BaSrMnTe3 (Pnma, no. 62) was studied in r2SCAN+rVV10, where its volume of the unit cell equals 833.0 Å³ and its number of formula units Z equals 4.
Within GGA-PBEsol, Fe5Ir6Ga (C2/m, no. 12) (remark: not the ground state) is found to have a volume of the unit cell (Z = 2) of 305.8 Å³.
Within r²SCAN, Mg4Cu2SnGe (P-6m2, no. 187) is found to have a volume of the conventional unit cell of 148.9 Å³ and a number of formula units Z of 1.
Sr6SnO8 (Fm-3m, no. 225) was studied in GGA-PBEsol, where its cell volume V (Z = 4) equals 1030 Å³.
PICl6 (P-42_1m, no. 113) was studied in rev-vdW-DF2, where its cell volume V (Z = 2) equals 483.1 Å³ and its volume per atom equals 30.20 Å³.
Within PET-MAD-S 1.6+D3(BJ) (machine-learned potential), Ga2AlAs3 (C222, no. 21) is found to have a unit cell volume (24 atoms) of 539.9 Å³.
Within r²SCAN, CaNiIr2Ga4 (R-3m, no. 166) is found to have a unit-cell volume (hexagonal axes, 24 atoms) of 398.2 Å³.
Within GGA-PBEsol, SrPbC4N4S4 (C2, no. 5) is found to have a cell volume of 515.7 Å³ and a number of formula units Z of 2.
Ba3RuP3 (Cmce) was studied in r²SCAN, where its conventional cell volume equals 1667 Å³ and its number of formula units Z equals 8.
Li2MnF6 (P-31m) was studied in CHGNet 0.3.0 (machine-learned potential), where its unit cell volume (Z = 1) equals 93.40 Å³.
Within PET-OMat-S (machine-learned potential), Hf2ZrCN2 (P3m1) is found to have a conventional cell volume (6 atoms) of 72.94 Å³ and a volume per atom of 12.16 Å³.
Within GGA-PBEsol, TiAuIn2 (P4/mmm, no. 123) is found to have a unit cell volume (Z = 1) of 74.84 Å³.
Within r²SCAN, ZrNi2Zn (P63/mmc) is found to have a unit cell volume of 114.1 Å³ and a number of atoms in the cell of 8.
L12 ScIr3 was studied in r²SCAN, where its volume of the unit cell equals 60.16 Å³ and its number of formula units Z equals 1.
RuNi7Si4 (C2/m, no. 12) was studied in GGA-PBEsol, where its cell volume V equals 262.8 Å³ and its number of atoms in the cell equals 24.
Cu11Ga3 (Amm2, no. 38) was studied in r²SCAN, where its unit-cell volume (28 atoms) equals 336.0 Å³.